Calculated properties

r2SCAN+rVV10 predicts that Ta7S12 in C2/m has a volume of 18.6 Å³ per atom. PET-OMAD-S (machine-learned potential) predicts that Sn₂HgZnCu₄Se₆Te₂ in Cm (-3% uniaxial strain along [010]) has an E_strained − E_unstrained of 3.717 meV/atom and a uniaxial stress (tension positive) of -1.578 GPa.